Calculations on orthorhombic NH4TiOF3 (Pma2, No. 28) with r2SCAN+rVV10 yield a cell volume V of 176.4 Å³ and a number of formula units Z of 2.
With HSE, we obtain for orthorhombic Sr2TmNbO6 (Imm2, No. 44) a volume of the conventional unit cell (20 atoms) of 283.4 Å³.
With r2SCAN+D4, we obtain for monoclinic TiO(SeO3) (C2/m, No. 12) a conventional cell volume of 320.9 Å³ and a number of atoms in the cell of 24.
With r²SCAN, we obtain for tetragonal Ag2ZnSiTe4 (I-4, No. 82) a cell volume V (Z = 2) of 478.1 Å³.
With GGA-PBEsol, we obtain for Ti3GaC4 (Pm-3m) a cell volume V (8 atoms) of 80.40 Å³ and a volume per atom of 10.05 Å³.
With r2SCAN+rVV10, we obtain for La2IrI (P63/mmc) a conventional cell volume (Z = 2) of 251.8 Å³.
With SevenNet-0 (machine-learned potential), we obtain for cubic TiNbMoRh (F-43m, No. 216) a unit cell volume of 254.7 Å³, a number of atoms in the cell of 16 and a volume per atom of 15.92 Å³.
With GGA-PBE, we obtain for monoclinic Rb2Zn3(SeO3)4 (P2_1/c, No. 14) a cell volume V of 1600 Å³ and a number of formula units Z of 4.
With r²SCAN, we obtain for orthorhombic PbYCuSe3 (Cmcm, No. 63) a cell volume of 583.0 Å³ and a number of atoms in the cell of 24.
Calculations on monoclinic YBiTa2O8 (P2, No. 3) with r2SCAN+rVV10 yield a unit cell volume of 151.8 Å³ and a number of atoms in the cell of 12.
With GGA-PBE, we obtain for orthorhombic Ta4Os2B3 (Pmma, No. 51) a volume of the unit cell of 231.5 Å³ and a number of atoms in the cell of 18.
Calculations on tetragonal HfPt6Ga (P4/mmm, No. 123) with r2SCAN+SOC yield a unit cell volume of 123.9 Å³ and a number of formula units Z of 1.
With r2SCAN+rVV10, we obtain for cubic NaAuBi (F-43m, No. 216) a cell volume V of 303.5 Å³, a number of atoms in the cell of 12 and a volume per atom of 25.29 Å³.
With HSE, we obtain for rhombohedral Zr3V3N4 (R32, No. 155) a volume of the unit cell (hexagonal axes) of 353.5 Å³ and a number of formula units Z of 3.
Calculations on cubic NaBi2 (Fd-3m, No. 227) with GGA-PBE yield a cell volume of 836.1 Å³ and a number of atoms in the cell of 24.
Calculations on hexagonal Co6BGe2 (P-62m, No. 189) with r²SCAN (remark: doubtful) yield a cell volume V of 95.80 Å³, a number of atoms in the cell of 9 and a volume per atom of 10.64 Å³.
Calculations on orthorhombic V5BO9 (Cmc2_1, No. 36) with PBE+U yield a cell volume of 824.4 Å³, a number of atoms in the cell of 60 and a volume per atom of 13.74 Å³.
Calculations on cubic Ca2WInO6 (Fm-3m, No. 225) with TM yield a cell volume (Z = 4) of 528.7 Å³.
Calculations on cubic PbTiO3 (Pm-3m, No. 221) with GGA-PBEsol yield a unit-cell volume (5 atoms) of 60.81 Å³.
Calculations on tetragonal Ir2InGa (P4/mmm, No. 123) with r²SCAN yield a unit cell volume of 61.21 Å³ and a number of formula units Z of 1.
Calculations on tetragonal TiTaRuCo (P4mm, No. 99) with PET-OMat-S (machine-learned potential) yield a unit cell volume (Z = 1) of 58.61 Å³ and a volume per atom of 14.65 Å³.
With rev-vdW-DF2, we obtain for orthorhombic GeH3Br (Cmc2_1, No. 36) a cell volume V of 349.4 Å³ and a number of atoms in the cell of 20.
Calculations on In2GaN3 (P-3m1) with SevenNet-0 (machine-learned potential) yield a cell volume V of 72.51 Å³ and a number of atoms in the cell of 6.
Calculations on AgAl (R-3m) with LDA yield a conventional cell volume (hexagonal axes, 6 atoms) of 93.83 Å³.